Calculated properties

r2SCAN meta-GGA gives Ag3Cl5 [C2/m] a minimum distance from Ag to its nearest neighbors of 2.458 Å and a distance from Ag to its farthest first-shell neighbor of 2.576 Å.